Simulation summary

r2SCAN+SOC gives AuIn₃ (Pm3̄n) a unit-cell volume (8 atoms) of 188.0 Å³ and a volume per atom of 23.51 Å³.

r²SCAN gives RaPbO₃ (Imma) a unit-cell volume (Z = 4) of 326.6 Å³.

r²SCAN predicts that V₂MoCr (Immm) has a unit-cell volume of 105.9 Å³ and a number of formula units Z of 2.

PBE0+SOC gives Mg₂PbS₃ (P3̄m1) a unit-cell volume (6 atoms) of 122.3 Å³.